DFT results

## cubic Ba2NiWO6 [#225]
r2SCAN results
conventional cell volume: 525.6 Å³
number of formula units Z: 4
volume per atom: 13.14 Å³

## HfTaSi2 [P4/mmm]
rev-vdW-DF2 results
conventional cell volume (4 atoms): 71.64 Å³

## rhombohedral Sn4PbS3Te2 [#160]
PET-OMAD-S (machine-learned potential) results
conventional cell volume (hexagonal axes, 30 atoms): 804.1 Å³

## rhombohedral FeCuAs2O6 [#146]
PBEsol results
conventional cell volume (hexagonal axes): 347.9 Å³
number of formula units Z: 3

## orthorhombic Ni2CuSn [#59]
mBEEF results
conventional cell volume: 102.1 Å³
number of atoms in the cell: 8
volume per atom: 12.76 Å³

## rhombohedral YSc4N5 [#166]
PBEsol results
conventional cell volume (hexagonal axes): 352.4 Å³
number of atoms in the cell: 30
volume per atom: 11.75 Å³

## rhombohedral Mg2Ni3P [#166]
PET-OMat-S (machine-learned potential) results
conventional cell volume (hexagonal axes, Z = 3): 232.0 Å³

## gray tin (Sn)
r2SCAN results
conventional cell volume: 283.1 Å³
number of atoms in the cell: 8

## orthorhombic TaNbN2 [#44]
PET-OMAD-S (machine-learned potential) results
conventional cell volume: 85.20 Å³
number of formula units Z: 2

## orthorhombic CoAlNO [#26]
PBEsol results
remark: not the ground state
conventional cell volume: 85.62 Å³
number of atoms in the cell: 8

## trigonal NaLi3(SO4)2 [#143]
r2SCAN results
conventional cell volume: 462.4 Å³
number of atoms in the cell: 42

## monoclinic NaBiMgSe3 [#11]
r²SCAN+rVV10 results
conventional cell volume (12 atoms): 290.0 Å³
volume per atom: 24.17 Å³

## orthorhombic Ba6In5 [#71]
r2SCAN results
conventional cell volume: 926.2 Å³
number of formula units Z: 2

## fluorite-type SrCl2 [#225]
PBEsol results
conventional cell volume: 330.9 Å³
number of formula units Z: 4

## trigonal Hg2PdCu3 [#164]
HSE06 results
conventional cell volume (6 atoms): 92.04 Å³

## monoclinic GaIn3PAs3 [#8]
r2SCAN results
conventional cell volume: 420.8 Å³
number of atoms in the cell: 16
volume per atom: 26.30 Å³

## CaMgCdSb2 [Cm]
PBEsol results
conventional cell volume: 278.1 Å³
number of atoms in the cell: 10

## zircon-type HfSiO4
PBE results
conventional cell volume (24 atoms): 261.6 Å³
volume per atom: 10.90 Å³

## cubic MgInCl3 [#221]
AM05 results
conventional cell volume (Z = 1): 123.2 Å³

## O3-NaCoO2
MACE-MPA-0 (machine-learned potential) results
conventional cell volume (hexagonal axes): 120.2 Å³
number of formula units Z: 3

## tetragonal Cd2NF [#141]
LDA results
conventional cell volume: 223.8 Å³
number of atoms in the cell: 16

## orthorhombic YNiSn3 [#57]
r2SCAN results
conventional cell volume (Z = 4): 451.6 Å³

## tetragonal V3Ni2 [#139]
r2SCAN results
conventional cell volume (10 atoms): 119.6 Å³
volume per atom: 11.96 Å³

## hexagonal MoAl5 [#182]
PBEsol results
conventional cell volume (Z = 2): 181.8 Å³